DFT results

With r2SCAN+rVV10, we obtain for Tl2Hg2ZnS4 (Pbcn) a cell volume V of 900.7 Å³ and a number of atoms in the cell of 36. Calculations on Rb2PbThF8 (Pm) with r2SCAN yield a cell volume V of 208.1 Å³ and a number of formula units Z of 1. With PBEsol, we obtain for TlSe-type In0.5Ga0.5Se (I4/mcm) a cell volume V (16 atoms) of 397.1 Å³. Calculations on Mo5B2Si (T2) with r2SCAN yield a cell volume V (Z = 4) of 403.5 Å³. Calculations on ordered In0.2Ga0.6Al0.2Sb (Cm) with PBEsol (remark: doubtful: it relaxed to a cell whose proportions differ from the given one's by over 8%) yield a cell volume V of 598.1 Å³ and a number of atoms in the cell of 20. With SevenNet-l3i5 (machine-learned potential), we obtain for SnTiO2 (R-3m) a cell volume V (hexagonal axes) of 204.2 Å³ and a number of atoms in the cell of 12. Calculations on LiNH2 (P2/c) with r2SCAN+rVV10 yield a cell volume V (Z = 2) of 64.32 Å³ and a volume per atom of 8.040 Å³. Calculations on SrPbFe4O8 (P31m) with r2SCAN yield a cell volume V (14 atoms) of 205.9 Å³ and a volume per atom of 14.71 Å³.